DFT results

## K2Li4SrGe24P24 (P4/m)
r2SCAN+rVV10 results
mass per unit volume: 3.62 g/cm³
energy above the convex hull of competing phases: 32 meV atom⁻¹
energy of cohesion: 3.71 eV per atom

## Ga4Au3La (P4/mmm)
DFT (r2SCAN) results
worst-axis resistivity scaling figure of merit ρ0 × λ: 22.8 ×10⁻¹⁶ Ω m²

## (010)-oriented Cu2CsBr3 surface (Cmcm), outermost layer a half layer of Cu, subsurface 2 Br, from the bulk band edges
hybrid DFT (HSE06) results
surface ionisation energy: 6.05 eV

## GaFr3F6 (Fm-3m)
DFT (r2SCAN) results
occupation n_4s per Ga atom: 0.4
Ga 4s-band center vs. VBM (occupied states): -4.33 eV
occupation n_4p per Ga atom: 0.6
Ga 4p-band center vs. VBM (occupied states): -2.43 eV
occupation n_2p per F atom: 5.7
F 2p-band center vs. VBM (occupied states): -0.96 eV

## C4HN5 (P21/c), under biaxial strain of +2.4% in the (010) plane, other dimensions fixed
r2SCAN+D3(BJ) results
remark: doubtful
reciprocal of the direction-averaged inverse hole effective mass: 6.771 m0

## Zn2Be3O5 (R3m)
r2SCAN+rVV10 results
reciprocal of the direction-averaged inverse hole effective mass: 1.450 m0

## NaSn4P3O12 (R3c)
DFT (r2SCAN) results
elastic stiffness constant C11: 36.3 GPa
elastic stiffness constant C12: 7.8 GPa
elastic stiffness constant C13: 7.0 GPa
elastic stiffness constant C33: 41.9 GPa
elastic stiffness constant C44: 13.0 GPa
elastic stiffness constant C14: 3.7 GPa

## Mo2WTe2Se4 (P3m1)
r2SCAN+rVV10 results
basal-plane hole effective mass: 0.75 m0